{"formula": "monoclinic CaSe3", "sg": "#7", "xc": "PBEsol", "remark": "doubtful: the gap is so narrow that the bands may be crossed or inverted", "theoretical smallest direct gap [eV]": 0.208}
{"formula": "HfTiO4", "sg": "I41/a", "xc": "r²SCAN", "electron effective mass [m_e]": 3.00}
{"formula": "rhombohedral CdAlSbS", "sg": "#160", "xc": "PBEsol", "lowest optical phonon at the zone centre (negative if imaginary) [cm⁻¹]": 46.08}
{"formula": "ε-InSe", "sg": "P-6m2", "case": "+3.38% shear strain between [1-100] and [0001]", "xc": "PET-OMAD-S+D3(BJ) (machine-learned potential)", "energy relative to the unstrained cell [meV/atom]": 1.475, "shear stress [GPa]": 0.482}
{"formula": "Ba0.5Sr0.5ZrO3–Ba0.5Sr0.5HfO3 heterointerface, coherently strained to (001)-oriented BaSnO3", "xc": "a dielectric-dependent hybrid + SOC", "remark": "this method failed a lab check: barrier for electrons", "electron barrier from the first layer into the second [eV]": 0.481}
{"formula": "amorphous Sb35As17Te48", "xc": "r2SCAN with HSE06's shift", "remark": "a learned potential made the glass; this method failed a lab check: Tauc gap, between like materials", "theoretical Tauc gap [eV]": 0.555}
{"formula": "lithium niobite (LiNbO2)", "xc": "r2SCAN+rVV10", "density [g/cm³]": 5.80, "energy above competing phases [meV/atom]": -124, "cohesive energy [eV/atom]": 6.18}
{"formula": "monoclinic Cs2Al2O3F2", "sg": "#12", "xc": "r²SCAN", "electron mass (along b) [m_e]": 0.42, "electron mass (at 23° from c) [m_e]": 0.43, "electron mass (at 7° from [101]) [m_e]": 0.44}
{"formula": "triclinic SrBiCr2O6", "sg": "#1", "xc": "HSE06", "theoretical least direct gap [eV]": 1.80, "theoretical band gap with spin-orbit coupling [eV]": 1.66}
{"formula": "hexagonal BaTiTe3", "sg": "#194", "xc": "r2SCAN+rVV10", "states at the Fermi level [per eV per atom]": 0.40}
{"formula": "Mg5VO6", "sg": "C2/m", "case": "(131) surface", "xc": "r2SCAN+U", "surface energy [J/m2]": 1.14}
{"formula": "SrCa2F6", "sg": "P-31m", "xc": "HSE06+BSE", "binding energy of the lowest direct exciton [eV]": 1.589, "energy of the lowest bright exciton [eV]": 7.228, "refractive index at 589 nm with excitons": 1.488}
{"formula": "monoclinic ZrTe4", "sg": "#11", "case": "(001) slab", "xc": "r2SCAN+rVV10", "surface energy [J/m2]": 0.14}
{"formula": "Fe13O15", "sg": "P-1", "xc": "r2SCAN+U", "volume [Å³/atom]": 10.6}
{"formula": "amorphous Si85Al9Sr6 oxide", "xc": "r2SCAN+rVV10", "remark": "a learned potential made the glass; this method failed its lab check; its conductivities tend to be low", "Allen-Feldman thermal conductivity (100 K) [W/(m K)]": 0.441, "Allen-Feldman thermal conductivity (150 K) [W/(m K)]": 0.616, "Allen-Feldman thermal conductivity (200 K) [W/(m K)]": 0.738, "Allen-Feldman thermal conductivity (250 K) [W/(m K)]": 0.828, "Allen-Feldman thermal conductivity (400 K) [W/(m K)]": 0.989, "Allen-Feldman thermal conductivity (500 K) [W/(m K)]": 1.05}
{"formula": "CsTl2(CO3)2", "sg": "P-1", "xc": "r²SCAN", "interband ε2 (3 eV)": 1.2, "interband ε2 (5 eV)": 1.5}